First-principles data

Formula; Functional; Result
cubic indium oxide (100) on tetragonal Rb2CaH4(001); r2SCAN+rVV10; shortest interatomic distance across the interface 1.81 Å
tetragonal niobium arsenide (001) on cubic carbon(100); r2SCAN+rVV10; shortest interatomic distance across the interface 2.36 Å
Cmcm NiB(010) on C2/m Al2O3(100); r2SCAN+rVV10; "shortest interatomic distance across the interface 2.29 Å; interface dipole 1.26 eV"
α2-Ti3Al(0001) on cubic cobalt chromite (111); r2SCAN+rVV10; "shortest interatomic distance across the interface 1.93 Å; interface dipole 0.14 eV"
fcc rhodium(100) on orthorhombic strontium zirconate (010); r2SCAN+rVV10; "shortest interatomic distance across the interface 2.08 Å; interface dipole 1.39 eV"
fluorite-type praseodymium dihydride (110) on orthorhombic antimony selenide (101); r2SCAN+rVV10; "shortest interatomic distance across the interface 2.88 Å; interface dipole -2.80 eV"
cubic erbium antimonide (100) on tetragonal RuIn3(001); r2SCAN+rVV10; "shortest interatomic distance across the interface 2.85 Å; interface dipole 0.00353 eV"
R-3m PdCoO2(0001) on Cc Cu2GeS3(010); r2SCAN+rVV10; "shortest interatomic distance across the interface 2.24 Å; interface dipole -0.53 eV"